Computed values

Compound	Space group	Functional	Result
In₄P₂BiSb	Pmm2	revTPSS	cell volume (Z = 1) 248.1 Å³
HfNi6Al	P-6m2	HSE12	cell volume (8 atoms) 94.22 Å³
GaCuIrTi	F4̄3m	r2SCAN	cell volume (16 atoms) 223.4 Å³
Al₃LiY₃Ge₂	P6̄2m	HSE03	cell volume 180.1 Å³; number of atoms in the cell 9
HfZr3Pd2	P4mm	BEEF-vdW	cell volume (6 atoms) 121.4 Å³
Pd₃Ir₂Co	R32	PBEsol	cell volume (hexagonal axes, 18 atoms) 248.0 Å³
RbSbCl₃F	P2₁/m	r2SCAN	cell volume 403.4 Å³; number of formula units Z 2; volume per atom 33.62 Å³
GaBAs2	P-4m2	PET-OMAD-S (machine-learned potential)	cell volume (4 atoms) 71.21 Å³